compound & symmetry & functional & result \\
\hline
AcSrO2I & I4mm & PBEsol & elastic constant C13 17.12 GPa; elastic constant C33 40.53 GPa; elastic constant C44 6.99 GPa; Poisson's ratio (Hill average) 0.291 \\
Al2AgTi & I-4m2 & PBEsol & elastic constant C13 81.85 GPa; elastic constant C33 166.0 GPa; elastic constant C44 51.54 GPa; Poisson's ratio (Hill average) 0.296; longitudinal speed of sound in a polycrystal 5.825 km/s; transverse speed of sound in a polycrystal 3.135 km/s \\
TlPt2Ti2Sb & I-42d & PBEsol & elastic constant C13 118.2 GPa; elastic constant C33 202.2 GPa; elastic constant C44 58.62 GPa; Poisson's ratio (Hill average) 0.343; longitudinal speed of sound in a polycrystal 4.336 km/s; transverse speed of sound in a polycrystal 2.122 km/s \\
InMnVCl6 & P312 & PBEsol & elastic constant C13 12.94 GPa; elastic constant C33 15.85 GPa; elastic constant C44 9.46 GPa; Poisson's ratio (Hill average) 0.290; longitudinal speed of sound in a polycrystal 3.154 km/s; transverse speed of sound in a polycrystal 1.716 km/s \\
Ir3Si & P4/mmm & PBEsol & elastic constant C13 300.0 GPa; elastic constant C33 412.3 GPa; elastic constant C44 152.6 GPa; Drude plasma energy (mean over directions) 6.686 eV; Drude plasma energy (in the basal plane) 6.918 eV; Drude plasma energy (along c) 6.197 eV \\
SrBa2O3 & P-3m1 & r²SCAN & elastic constant C13 54.59 GPa; elastic constant C33 138.1 GPa; elastic constant C44 45.66 GPa; Poisson's ratio (Hill average) 0.275; longitudinal speed of sound in a polycrystal 4.912 km/s; transverse speed of sound in a polycrystal 2.735 km/s \\
SnAlO3 & P-31m & PBEsol & elastic constant C13 54.14 GPa; elastic constant C33 158.6 GPa; elastic constant C44 23.87 GPa; Poisson's ratio (Hill average) 0.314; longitudinal speed of sound in a polycrystal 6.054 km/s; transverse speed of sound in a polycrystal 3.154 km/s \\
NiRh2Ta & P4/mmm & HSE06 & elastic constant C13 213.4 GPa; elastic constant C33 419.1 GPa; elastic constant C44 156.5 GPa; Poisson's ratio (Hill average) 0.299; longitudinal speed of sound in a polycrystal 5.706 km/s; transverse speed of sound in a polycrystal 3.054 km/s \\